When Ca3Al2Si3O12 (Ia-3d) is measured, a = 11.851 Å (garnet, 298 K, X-ray diffraction). At the r2SCAN level, Ca3Al2Si3O12 [Ia-3d] shows a lattice parameter a of 11.846 Å.

According to HSE06, Nb5MnPt4 [P4/mmm] (on the lattice of Nb5MnRh4) has a density of states within about 0.2 eV of the Fermi energy of 0.541 states/eV per atom.